Computed values

[r²SCAN+U] FrV(PO4)2 (C2/m, monoclinic): volume = 16 Å³/atom
[rMS-RPBEl] LiHfRhPb (F-43m, cubic): volume = 17 Å³/atom
[r²SCAN] BaRuAl4 (Pmma, orthorhombic): volume = 22 Å³/atom
[r²SCANh] Cu8ScIn7Se8S8 (C2, monoclinic): volume = 23 Å³/atom
[B3LYP] ordered NbAs0.5P0.5 (Pc, monoclinic): volume = 17 Å³/atom
[r²SCAN] RhCuAl3 (P3m1, trigonal): volume = 15 Å³/atom
[r²SCAN] Pa2Ru6P (Fm-3m, cubic): volume = 16 Å³/atom
[LDA] Cd5Hg3S8 (P3m1), P3m1 order with 12% unlike pairs: volume = 24 Å³/atom